C3 Ta2 V3 W1 (P3m1, no. 156) by optPBE-vdW → unit cell volume (Z = 1) 111.1 Å³